When sodium zinc phosphate (space group P2_1/c, #14) (300 K) is calculated with DFT (r2SCAN), the wavenumber below which vibrational modes carry 50% of the heat current is 42 cm-1.
We ran r2SCAN+U on CoPtIrO6 (space group P-31c) and found that its unscreened plasma frequency is 0.68 eV, its rms band velocity at the Fermi level is 1.30 ×10⁵ m/s, its λ × ρ_0 is 146 ×10⁻¹⁶ Ω m², its smallest intraband plasma frequency is 0.54 eV, its largest intraband plasma frequency is 0.75 eV and its product of resistivity and electron mean free path along the most favourable axis is 126 ×10⁻¹⁶ Ω m².
When LaYOs4 (space group F-43m, #216) (superlattice, 1/1 stacking) is calculated with HISS, the density of states within about 0.4 eV of the Fermi energy is 0.733 states/eV per atom.
We ran DFT (r2SCAN) on Ca2Rh5InGe2 (space group P4/mbm) and found that its V/N is 17.1 A^3/atom.
We ran r2SCAN+rVV10 on Rb3Ce2NpS6 (space group C2/m, #12) and found that its formation energy is -2.06 eV per atom.
In experiments on Al (Fm-3m), the linear thermal expansion coefficient is 23.8 10⁻⁶/K (mean value) and the Grüneisen parameter is 2.17 (293 K, from expansion). When aluminum (space group Fm-3m, #225) is calculated with DFT (r2SCAN), the mean linear CTE at 300 K is 17.0 ×10⁻⁶ K⁻¹, the mean coefficient of linear thermal expansion from 300 to 1000 K is 18.5 ×10⁻⁶ K⁻¹, the fully quasi-harmonic thermal expansion coefficient at 300 K is 18.6 ×10⁻⁶ K⁻¹, the electronic component α_e of the coefficient of thermal expansion is 0.2 ×10⁻⁶ K⁻¹, the thermodynamic Gruneisen parameter (300 K) is 1.94 and the isochoric temperature derivative of pressure at 300 K is 4.6 MPa/K.
When Zr_In^{0} in Zr4InC2S (space group P-6m2, #187) (32-atom simulation cell) is calculated with MGGAC, the density of states within about 0.4 eV of the Fermi energy is 0.393 states/eV per atom.
When H_i in ZrOTe (space group P4/nmm, #129) is calculated with hybrid DFT (HSE06), the (+/-) CTL above the VBM is 0.41 eV and the (+/-) CTL below the CBM is 0.88 eV.